Calculated properties

According to DFT (r2SCAN), Ti₃MoAl in Cmcm has a plasma frequency of 2.48 eV, a rms Fermi velocity of 1.91 ×10⁵ m/s, a resistivity times mean free path of 17.2 ×10⁻¹⁶ Ω m², a lowest plasma frequency of 2.28 eV, a highest plasma frequency of 2.68 eV and a resistivity times mean free path along best axis of 15.5 ×10⁻¹⁶ Ω m².
According to HSE06+D3, Ta₂NbSe₆H₃ in Cm has a mean distance from Ta to its 3 nearest neighbours of 1.964 Å and a mean distance from Nb to its 3 nearest neighbours of 1.952 Å.